Calculated properties

- RhAsS [Pca21]: r2SCAN meta-GGA a-axis lattice constant 5.808 Å, b lattice parameter 5.818 Å, c-axis length 5.799 Å, density 7.114 g/cm^3, average nearest-neighbor distance 2.335 Å [lab value: RhAsS (pyrite type, Pa-3): density = 7.22 g/cm³ (298 K, X-ray density)]
- FeMn2Si(110) [F-43m], outermost layer FeMn2Si, subsurface FeMn2Si: r2SCAN meta-GGA surface energy 2.07 J/m^2
- Hf2ZrAlC2 [P63/mmc]: r2SCAN meta-GGA total magnetic moment per atom 0.00 μ_B/atom
- Mg4Nb2O9 [P-3c1], Nb self-interstitial: HSE06 hybrid DFT (+1/0) CTL above the VBM 4.35 eV, (+1/0) CTL below the CBM 0.92 eV, (0/−1) CTL above the VBM 4.56 eV, (0/−1) CTL below the CBM 0.71 eV
- C2Fe2La [I4/mmm], +4.5% biaxial strain in (001), no Poisson relaxation: HSE06 hybrid DFT lowest ω_opt(Γ) (< 0 if imaginary) 94.99 1/cm
- CdMg2O3 [P-3m1], Fe on the Mg site: r2SCAN with HSE06 band edges zero-phonon line (ZPL) for electron capture at q = +2 2.76 eV, reorganisation energy λ for electron capture by a centre of charge +2 1.12 eV, mean phonon energy ħω for electron capture at q = +2 65 meV, Huang–Rhys factor S (lower bound, electron capture, q = +2) 17.1, photoluminescence peak energy for radiative recombination of a conduction-band electron with the defect in charge state +2 1.65 eV
- amorphous Si50Al29B21 oxide: r2SCAN+rVV10 (remark: a learned potential made the glass) average Z*(Al) 2.67 e, average Z*(B) 2.20 e, average Z*(O) -1.61 e, average Z*(Si) 3.16 e
- Ba4Ga4SnSe12 [P-421c]: AM05 heat of formation -1.18 eV/atom
- HfLaO6Sb [P312]: r2SCAN meta-GGA a-axis lattice constant 5.383 Å, c-axis length 5.148 Å, density 6.878 g/cm^3, average nearest-neighbor distance 2.055 Å, minimum first-shell distance around Sb 1.993 Å, d_max from Sb to its first coordination shell 1.993 Å
- Cl5FeNaTl [C2/c]: r2SCAN+U+rVV10 hole effective mass along the b axis 9.7 m_e, hole mass 5° off the ab-plane normal 17 m_e, hole effective mass at 5° from the a axis 30 m_e
- CdGa4Sb4Se [R3m], O on the Sb site, 3a site, fractional coordinates 0, 0, 0.95, growth limit where the defect forms most readily: r2SCAN+rVV10 with HSE06 band edges formation energy (EF = Eg/2) 2.78 eV
- Al4CrMn4Mo4W3 [P-43m]: SevenNet-0 (machine-learned potential) (remark: not the ground state) S-wave velocity of the polycrystalline material 2.161 km/s, Debye temperature derived from elastic moduli 299.7 K
- bixbyite In2O3 [Ia-3], complex of C on the O site and Sn on the In site: r2SCAN meta-GGA (remark: C_O–Sn_In(+5) may not be converged; the host may rearrange around C_O(+4)) association energy (C_O⁺⁴ + Sn_In⁺¹ ⇌ (C_O-Sn_In)⁺⁵, positive if bound) -0.92 eV
- Ba2MnO8P2 [P21/c]: r2SCAN+U max. phonon frequency 1159 1/cm, DOS-weighted average phonon frequency ωav 418 1/cm, TD derived from the average phonon frequency 802 K, widest gap in the phonon density of states 332 1/cm, ZPE 77.8 meV atom⁻¹, specific heat cv at 298 K 0.442 J g⁻¹ K⁻¹
- As4Te5 [P21/m], P = 1 GPa: r2SCAN+D3(BJ) volume 31.1 Å^3/atom
- monoclinic HfO2 [P21/c], Sr on Hf's site next to Sr on Hf's site: HSE06 hybrid DFT association energy (Fermi level in the middle of the gap, positive if bound) -0.69 eV, association energy (Fermi level at the conduction band minimum, positive if bound) -0.69 eV
- PdAg5Au2 [Cm]: r2SCAN meta-GGA bulk modulus 123 GPa
- In5Al3Te12 [P1]: HSE06 hybrid DFT calculated Eg^dir 1.49 eV
- Mn6N(001) [C2/m], outermost layer a half-occupied layer of N, subsurface 3 Mn: r2SCAN meta-GGA work function φ 4.67 eV
- ordered Sn0.25Ge0.75Se0.875Te0.125 [Pm]: PBE0 calculated largest spacing between adjacent energy levels near the Fermi level 1.723 eV, calculated E_LUMO − E_HOMO 1.723 eV
- BaO6PbTi2 [I4mm]: r2SCAN meta-GGA calculated band gap 2.35 eV
- AgTiZn4 [P4/mmm]: r2SCAN meta-GGA dNN(Zn–Zn) 2.63 Å, first-neighbor distance r(Ag–Zn) 2.77 Å, first-neighbor distance r(Ti–Zn) 2.77 Å
- F2KO2V [P21/m]: r2SCAN meta-GGA formation energy relative to the convex hull 21 meV atom⁻¹, E_coh 5.00 eV/atom, density 2.98 g/cm^3
- LiSr2CoN2 [P42/mnm], at 300 K: r2SCAN meta-GGA third-order anharmonic force in classically sampled thermal configurations as a percent of the harmonic force 21, 4ph percentage of the scattering rate of heat-carrying modes 6, percent of lattice heat conduction due to interband phonon tunneling 2